At the r2SCAN+rVV10 level, K1 Sb1 Tl2 (space group #63) shows a plasma frequency ωp of 1.86 eV, a r.m.s. Fermi speed of 4.93 ×10⁵ m/s, a ρ·λ of 84.7 ×10⁻¹⁶ Ω m², a minimum unscreened plasma frequency of 1.84 eV, a maximum plasma frequency of 1.87 eV and a ρλ product along the best axis of 77.5 ×10⁻¹⁶ Ω m². At the r²SCAN level, Ge3 La2 Pd4 Pt1 (space group #115) shows a plasma frequency ωp of 4.58 eV, a r.m.s. Fermi speed of 5.32 ×10⁵ m/s, a ρ·λ of 13.2 ×10⁻¹⁶ Ω m², a minimum unscreened plasma frequency of 2.84 eV, a maximum plasma frequency of 5.24 eV and a ρλ product along the best axis of 10.2 ×10⁻¹⁶ Ω m². At the r²SCAN level, Sr2AgGa3Sn4 (space group P-4m2) shows a plasma frequency ωp of 4.94 eV, a r.m.s. Fermi speed of 9.38 ×10⁵ m/s, a ρ·λ of 20.6 ×10⁻¹⁶ Ω m², a minimum unscreened plasma frequency of 1.68 eV, a maximum plasma frequency of 5.93 eV and a ρλ product along the best axis of 14.6 ×10⁻¹⁶ Ω m². According to r²SCAN, Cu1 Fe3 Hf4 (space group #123) has a plasma frequency ωp of 3.63 eV, a r.m.s. Fermi speed of 3.85 ×10⁵ m/s, a ρ·λ of 15.8 ×10⁻¹⁶ Ω m², a minimum unscreened plasma frequency of 2.63 eV, a maximum plasma frequency of 4.04 eV and a ρλ product along the best axis of 12.9 ×10⁻¹⁶ Ω m². According to r²SCAN, Bi1 Ni1 Se1 (space group #31) has a plasma frequency ωp of 3.52 eV, a r.m.s. Fermi speed of 4.57 ×10⁵ m/s, a ρ·λ of 19.3 ×10⁻¹⁶ Ω m², a minimum unscreened plasma frequency of 2.99 eV, a maximum plasma frequency of 3.78 eV and a ρλ product along the best axis of 17.3 ×10⁻¹⁶ Ω m². According to r²SCAN, ScPdCu (space group I4mm) has a plasma frequency ωp of 4.66 eV, a r.m.s. Fermi speed of 4.76 ×10⁵ m/s, a ρ·λ of 11.5 ×10⁻¹⁶ Ω m², a minimum unscreened plasma frequency of 4.60 eV, a maximum plasma frequency of 4.69 eV and a ρλ product along the best axis of 10.8 ×10⁻¹⁶ Ω m². According to r²SCAN, Dy12Re5C15 (space group P-62m) has a plasma frequency ωp of 1.43 eV, a r.m.s. Fermi speed of 2.02 ×10⁵ m/s, a ρ·λ of 53.3 ×10⁻¹⁶ Ω m², a minimum unscreened plasma frequency of 1.36 eV, a maximum plasma frequency of 1.47 eV and a ρλ product along the best axis of 51.3 ×10⁻¹⁶ Ω m². According to r²SCAN, Al2 Ge4 Sc3 (space group #12) has a plasma frequency ωp of 2.75 eV, a r.m.s. Fermi speed of 4.09 ×10⁵ m/s, a ρ·λ of 28.5 ×10⁻¹⁶ Ω m², a minimum unscreened plasma frequency of 2.28 eV, a maximum plasma frequency of 3.35 eV and a ρλ product along the best axis of 19.5 ×10⁻¹⁶ Ω m². At the r²SCAN level, Ag1 Au2 In3 Y3 (space group #189) shows a plasma frequency ωp of 3.53 eV, a r.m.s. Fermi speed of 5.87 ×10⁵ m/s, a ρ·λ of 24.1 ×10⁻¹⁶ Ω m², a minimum unscreened plasma frequency of 2.01 eV, a maximum plasma frequency of 5.41 eV and a ρλ product along the best axis of 10.9 ×10⁻¹⁶ Ω m². At the r²SCAN level, Ca1 Mg8 Ni4 (space group #139) shows a plasma frequency ωp of 4.52 eV, a r.m.s. Fermi speed of 5.42 ×10⁵ m/s, a ρ·λ of 13.6 ×10⁻¹⁶ Ω m², a minimum unscreened plasma frequency of 3.69 eV, a maximum plasma frequency of 4.88 eV and a ρλ product along the best axis of 11.8 ×10⁻¹⁶ Ω m². At the r²SCAN level, Al8 Cu4 Yb1 (space group #139) shows a plasma frequency ωp of 4.39 eV, a r.m.s. Fermi speed of 6.89 ×10⁵ m/s, a ρ·λ of 18.4 ×10⁻¹⁶ Ω m², a minimum unscreened plasma frequency of 4.20 eV, a maximum plasma frequency of 4.75 eV and a ρλ product along the best axis of 16.2 ×10⁻¹⁶ Ω m². At the r²SCAN level, Y2CuS4 (space group P21/m) shows a plasma frequency ωp of 3.23 eV, a r.m.s. Fermi speed of 10.1 ×10⁵ m/s, a ρ·λ of 47.4 ×10⁻¹⁶ Ω m², a minimum unscreened plasma frequency of 0.10 eV, a maximum plasma frequency of 5.60 eV and a ρλ product along the best axis of 15.8 ×10⁻¹⁶ Ω m². At the r²SCAN level, Nb14MoAl (space group P4/mmm) shows a plasma frequency ωp of 5.53 eV, a r.m.s. Fermi speed of 4.29 ×10⁵ m/s, a ρ·λ of 7.37 ×10⁻¹⁶ Ω m², a minimum unscreened plasma frequency of 5.52 eV, a maximum plasma frequency of 5.56 eV and a ρλ product along the best axis of 7.01 ×10⁻¹⁶ Ω m². According to r²SCAN, Ir2 Mg6 Pd1 (space group #164) has a plasma frequency ωp of 4.74 eV, a r.m.s. Fermi speed of 8.04 ×10⁵ m/s, a ρ·λ of 18.5 ×10⁻¹⁶ Ω m², a minimum unscreened plasma frequency of 4.01 eV, a maximum plasma frequency of 5.06 eV and a ρλ product along the best axis of 16.5 ×10⁻¹⁶ Ω m². At the r²SCAN level, Co3 N1 Nb3 (space group #227) shows a plasma frequency ωp of 2.28 eV, a r.m.s. Fermi speed of 1.76 ×10⁵ m/s, a ρ·λ of 18.8 ×10⁻¹⁶ Ω m² and a current spin polarisation P of 26 %. According to r2SCAN+rVV10, Au3SnBi2 (space group Cmcm) has a plasma frequency ωp of 5.83 eV, a r.m.s. Fermi speed of 8.96 ×10⁵ m/s, a ρ·λ of 13.8 ×10⁻¹⁶ Ω m², a minimum unscreened plasma frequency of 5.65 eV, a maximum plasma frequency of 5.97 eV and a ρλ product along the best axis of 13.2 ×10⁻¹⁶ Ω m².